Computed values

| Formula | Space group | Theory | 5d-projected electron count per La site in the occupied bands | Centre of gravity of the occupied La 5d states with respect to the Fermi energy [eV] | 4f-projected electron count per La site in the occupied bands | Centre of gravity of the occupied La 4f states with respect to the Fermi energy [eV] | 4d-projected electron count per Rh site in the occupied bands | Centre of gravity of the occupied Rh 4d states with respect to the Fermi energy [eV] |
|---|---|---|---|---|---|---|---|---|
| La$_2$Rh$_4$Zn$_3$ | Cmce, no. 64 | r²SCAN | 2.4 | -2.59 | 0.3 | -1.66 | 8.6 | -2.05 |